DFT results

Task: estimate the DFT (r2SCAN) result for sodium zinc trihydroxide in P42bc.
Answer: Ps 45.3 μC/cm2, upper bound on the polarization switching barrier 53.2 meV per atom, upper bound to the double-well depth of the polar distortion 53.2 meV per atom, ideal polarisation reversal field (upper limit) 31.0 MV/cm and nonpolar reference energy per atom above the polar state 53.2 meV per atom

Task: estimate the DFT (r2SCAN) result for lanthanum dititanate in Cmc21.
Answer: Ps 39.9 μC/cm2, upper bound on the polarization switching barrier 16.4 meV per atom, upper bound to the double-well depth of the polar distortion 16.4 meV per atom, ideal polarisation reversal field (upper limit) 8.0 MV/cm and nonpolar reference energy per atom above the polar state 16.4 meV per atom
Experiment gives La2Ti2O7 (P21) a spontaneous polarisation of 5 μC/cm².